Simulation summary

[HSE06 + spin-orbit coupling] SrGa4O7 (space group C2/c), electrons: highest power factor normalised by the relaxation time at room temperature = 2.5 ×10¹⁰ W/(m K² s), highest power factor normalised by the relaxation time at 600 K = 7.0 ×10¹⁰ W/(m K² s), highest power factor normalised by the relaxation time at 900 K = 13 ×10¹⁰ W/(m K² s)
[r2SCAN+rVV10] cubic CuAu3(110)/tetragonal AgAlS2(101) stack: shortest film–substrate distance = 2.22 Å, dipole potential step across the interface = -0.34 eV
[HSE] KNaSn2F6 (space group R3): calculated energy band gap = 5.08 eV
[rev-vdW-DF2] AuI2K3 (space group I4/mmm): formation energy from the elements = -1.25 eV atom⁻¹
[r²SCAN] Ag9Ge2O8(NO3) (space group P1): K/G = 5.35, longitudinal acoustic velocity = 3.70 km s⁻¹, transverse elastic wave velocity v_t = 1.43 km s⁻¹, mean sound velocity v_m = 1.62 km s⁻¹, Debye temperature = 199 K, minimal lattice thermal conductivity (k_min) = 0.62 W m⁻¹ K⁻¹
[r²SCAN] AgCo4Zr (space group F-43m): d ln M/d ln V = 1.02, bulk modulus of elasticity = 166 GPa
[r2SCAN+rVV10] V2O5 bilayer: work of adhesion = 0.441 J/m², shear stiffness = 83.3 GPa/nm, vertical gap between the layers' outermost atomic centres = 0.0959 Å
[r2SCAN+U] Ga2GeNiO6 (space group C2/c): [10−1]-direction electron mass = 0.28 m_0, electron effective mass at 27° from the normal to the ab plane = 0.30 m_0, electron effective mass along [010] = 0.32 m_0
[HSE] C2H8B2F6LiNO (space group Cmcm): calculated direct gap E_g^dir = 9.01 eV, calculated band-gap energy (incl. SOC) = 9.01 eV
[r2SCANh] Li2Rb2S4Zr (space group C2): calculated energy band gap = 1.39 eV
[r²SCAN] AgGaScY (space group F-43m): volume per atom = 21.4 Å3/atom
[r²SCAN] L12 PtNi3 (space group Pm-3m), Rh substituting for Ni, 1 in 24: substitutional energy = 0.16 eV
[r²SCAN] CaAl2C2 (space group P-3m1): largest ω_LO among the polar modes = 757 cm⁻¹
[HSE06 + spin-orbit coupling] ordered GaSb0.5P0.5 (space group I-42d), valence-band holes: S at carrier concentration 1e+18 cm⁻³ and T = 300 K = 392 μV K⁻¹, S at carrier concentration 1e+19 cm⁻³ and T = 300 K = 217 μV K⁻¹, S at carrier concentration 1e+20 cm⁻³ and T = 300 K = 100 μV K⁻¹, S at carrier concentration 1e+21 cm⁻³ and T = 300 K = 37 μV K⁻¹
[r2SCAN+D3(BJ)] diantimony tritelluride (space group P-3m1), freestanding sheet, 3-layer stack: energy of cleavage = 0.31 J/m²
[r2SCAN+rVV10] SnSrTe2 (space group P4/mmm): formation energy from the elements = -1.13 eV atom⁻¹
[r²SCAN] RbLiS (space group P4/nmm), (001) surface: E_surf = 0.15 J/m²
[r²SCAN] Fe3Rh4Zn (space group Pmmm): formation energy from the elements = -0.32 eV atom⁻¹
[r²SCAN] AsFeNb (space group Pnma): calculated energy band gap = 0.00 eV
[HSE] FrPb2F5 (space group I4/mmm): calculated single-layer band gap = 4.57 eV
[r2SCAN + spin-orbit coupling] AgNbS3 (space group Cmcm), conduction electrons (remark: The undoped crystal's own electrons and holes change the coefficient by 10 μV/K or more up to 10²⁰ per cm³ at 300 K, up to 10²⁰ at 600 K and up to 10²⁰ at 900 K, and the second set's often at heavier doping and lower temperature too. Those values, of which some even have their sign reversed, hang on the overlap, and on giving electrons and holes the same relaxation time. r2SCAN can close a real gap. HSE06 gives these bands a gap of 0.29 eV): S at carrier concentration 1e+18 cm⁻³ and T = 300 K = 17 μV K⁻¹, S at carrier concentration 1e+19 cm⁻³ and T = 300 K = 5 μV K⁻¹, S at carrier concentration 1e+20 cm⁻³ and T = 300 K = -63 μV K⁻¹, S at carrier concentration 1e+21 cm⁻³ and T = 300 K = -29 μV K⁻¹
[PBE+U] Be3Mn4Si3O12S (space group P-43n) (remark: in its own antiferromagnetic order): net spin moment = 0.00 μ_B/atom
[r2SCANh] Rb16Li8Al8H47Cl (space group P1): volume per atom = 14.9 Å3/atom
[r2SCAN+D4] hexagonal lutetium manganite (space group P63cm): single-crystal elastic constant C33 = 368 GPa, single-crystal elastic constant C44 = 106 GPa, single-crystal elastic constant C66 = 57.8 GPa
[r²SCAN] Ag3AlSr2 (space group Cm): C44 = 17.6 GPa, C55 = 16.4 GPa, C66 = 19.1 GPa, C15 = 2.7 GPa, C25 = 6.1 GPa, C35 = 0.1 GPa
[r²SCAN] S3Ta2 (10-2) (space group P21/m), top layer S, then Ta (out of TaS) and S and, on the other side, top layer S (out of TaS), then Ta, S, Ta, TaS and S: surface energy averaged over both terminations = 0.71 J/m², average isotropic surface stress (positive = tensile) = 0.5 N/m
[r²SCAN] CdF6Zn2 (space group Pnma): net spin moment = 0.00 μ_B/atom
[r²SCAN] Mn5Si3-type pentavanadium trisilicide: highest phonon frequency ω_max = 490 cm⁻¹, average phonon frequency = 286 cm⁻¹, Debye temperature from the mean phonon frequency = 549 K, maximum phonon gap = 20 cm⁻¹, zero-point vibrational energy = 53.2 meV/atom, constant-volume specific heat capacity at 298 K = 0.497 kJ/(kg K) [measured: V5Si3 (I4/mcm): Debye temperature = 345 K (film, from parallel-resistor fit to resistivity curve, Bloch-Grüneisen resistivity fit)]
[r²SCAN] InMnNb6 (space group Pm-3): PDOS(E_F) of niobium 4d orbitals per eV per atom of Nb = 0.69, PDOS(E_F) of manganese 3d orbitals per eV per atom of Mn = 0.29, PDOS(E_F) of indium 5s orbitals per eV per atom of In = 0.021, PDOS(E_F) of indium 5p orbitals per eV per atom of In = 0.11
[r2SCAN shifted to the HSE06 gap] FO3Ra2Sc (space group I4mm): ordinary index n_o at 589 nm (E ⊥ c) = 1.94, index of refraction along c at a wavelength of 589 nm = 1.95
[r²SCAN] FeCo2Ga (space group Fm-3m), +0.8% biaxial strain in the (001) plane: ρ_calc = 8.801 g cm⁻³, average nearest-neighbor distance ⟨d_NN⟩ = 2.462 Å, minimum first-shell distance around Co = 2.462 Å, maximum first-shell bond length around cobalt = 2.462 Å, strain component in the direction normal to (001) = -0.865 %
[GGA-PBEsol] TaNbMoNi (space group F-43m): K_0 = 223 GPa